Calculated properties

PBEsol gives orthorhombic VPdCoNi (Pmmm) a cell volume of 47.10 Å³ and a number of formula units Z of 1. vdW-DF3-opt1 gives TlSe-type InGaTe2 (I4/mcm) a cell volume of 465.5 Å³ and a number of formula units Z of 4. r2SCAN+rVV10 gives monoclinic Mn<sub>2</sub>CrTi<sub>2</sub>N<sub>5</sub> (Cm) a cell volume (20 atoms) of 204.4 Å³ and a volume per atom of 10.22 Å³. SevenNet-l3i5 (machine-learned potential) predicts that tetragonal FePb<sub>2</sub> (I4/mcm) has a cell volume (12 atoms) of 267.8 Å³. r2SCAN+U gives Li3CrF6 (P21/c) a cell volume of 188.8 Å³ and a number of formula units Z of 2. r2SCAN gives ZrTi (Pnma) a cell volume of 163.0 Å³ and a number of atoms in the cell of 8. PET-MAD-S 1.6+D3(BJ) (machine-learned potential) gives monoclinic C<sub>2</sub>H<sub>6</sub>O<sub>6</sub> (P2<sub>1</sub>/c) a cell volume (28 atoms) of 225.0 Å³ and a volume per atom of 8.037 Å³. PET-MAD-S 1.6 (machine-learned potential) predicts that triclinic Pd<sub>4</sub>AlGaS<sub>6</sub> (P1) has a cell volume of 229.4 Å³ and a number of atoms in the cell of 12.